Simulation summary

Y₂CSb (R3̄m, rhombohedral) / r²SCAN / energy above hull: 136 meV/atom / cohesive energy: 5.40 eV/atom / states at Fermi level: 0.26 per eV per atom / unenhanced Sommerfeld coefficient: 2.44 mJ/(mol K²) / density: 5.85 g/cm³ / formation energy with spin-orbit coupling: -0.800 eV/atom
Al₈CoSc₂ (P4/mmm, tetragonal) / r²SCAN / energy above hull: 0.0 meV/atom / cohesive energy: 4.25 eV/atom / states at Fermi level: 0.32 per eV per atom / unenhanced Sommerfeld coefficient: 8.2 mJ/(mol K²) / density: 3.37 g/cm³